First-principles data

Sr₃AsP (R-3) by optB88-vdW => unit cell volume (hexagonal axes, 30 atoms) 1069 Å³
Al₄Se₃ (R-3m) by rev-vdW-DF2 => unit cell volume (hexagonal axes, 21 atoms) 423.4 Å³, volume per atom 20.16 Å³
Nb₆TaZr (Amm2) by PET-OMAD-S (machine-learned potential) => volume of the unit cell (Z = 2) 287.7 Å³, volume per atom 17.98 Å³
HfBaN₂ (P4/nmm) by WC => cell volume (8 atoms) 141.4 Å³, volume per atom 17.68 Å³
ScTlGeSe₃ (P2₁/m) by r²SCAN+rVV10 => cell volume 319.4 Å³, number of atoms in the cell 12
Ba5Ca (P4/mmm) by AM05 => volume of the unit cell 315.6 Å³, number of atoms in the cell 6, volume per atom 52.60 Å³
WK₂S₄ (Pnma) by HSEsol => unit-cell volume 776.7 Å³, number of formula units Z 4
L10 iron platinum (P4/mmm) by PET-OMat-S (machine-learned potential) => volume of the unit cell (Z = 1) 26.03 Å³
InLiNaBr₃ (P2₁/m) by r²SCAN+rVV10 => unit cell volume 348.5 Å³, number of formula units Z 2
cristobalite-like boron orthophosphate by vdW-DF2 => unit cell volume (Z = 2) 131.3 Å³
Ni2ZnIn2 (Immm) by r²SCAN => unit cell volume (10 atoms) 156.5 Å³, volume per atom 15.65 Å³
TaAl (P4/mmm) by r²SCAN => volume of the conventional unit cell 33.11 Å³, number of formula units Z 1, volume per atom 16.56 Å³
CuMo8 (I4/mmm) by MS0 => cell volume (18 atoms) 273.6 Å³
In₂GeS (I-42d) by r²SCAN => conventional cell volume (Z = 4) 444.8 Å³
lithium hexafluorotantalate (C2/m) by r²SCAN => volume of the conventional unit cell 225.1 Å³, number of formula units Z 2
BiMgHg (P4/nmm) by SevenNet-0 (machine-learned potential) => unit cell volume 159.5 Å³, number of formula units Z 2